First-principles data

Th2IrAu in Fm-3m
functional: DFT-r2SCAN
unit cell volume (16 atoms): 385.9 Å³
volume per atom: 24.12 Å³

rock-salt ScC in Fm-3m
functional: MACE-MPA-0 (machine-learned potential)
volume of the conventional unit cell: 102.7 Å³
number of formula units Z: 4
volume per atom: 12.84 Å³

AuAlSe2 in R-3m
functional: DFT-r2SCAN
unit cell volume (hexagonal axes): 274.9 Å³
number of formula units Z: 3

GaAl2BAs4 in Cm
functional: DFT-PBE
volume of the conventional unit cell: 690.4 Å³
number of atoms in the cell: 32